Simulation summary

1. BaNdMn2O6 (P4/mmm): DFT-HSE06 (remark: 4f levels left out) calculated Eg (one spin channel) 3.87 eV
2. OsBiCaO6 (P-31c): DFT-HSE06 calculated Eg (one spin channel) 1.98 eV
3. Cs2KF4 (I4/mmm): DFT-HSE06 calculated Eg (one spin channel) 8.10 eV
4. Ba7AlB6O18 (R-3): DFT-HSE06 calculated Eg (one spin channel) 6.40 eV
5. ScCeBa2O6 (I4/m): DFT-HSE06 calculated Eg (one spin channel) 4.54 eV
6. Al2AgSe4 (I-4): DFT-HSE06 calculated Eg (one spin channel) 3.49 eV
7. rutile MoO2 (P42/mnm): DFT-HSE06 calculated Eg (one spin channel) 4.23 eV
8. SrNi3Rh4O12 (Im-3): DFT-HSE06 calculated Eg (one spin channel) 0.97 eV
9. AlNiCoZr (F-43m): DFT-HSE06 calculated Eg (one spin channel) 1.56 eV
10. TiMn3Na4Se8 (R-3m): DFT-HSE06 calculated Eg (one spin channel) 1.83 eV
11. Tc2Li14N9 (P-3): DFT-HSE06 calculated Eg (one spin channel) 2.48 eV
12. Am7O12 (R-3): DFT-HSE06 calculated Eg (one spin channel) 5.52 eV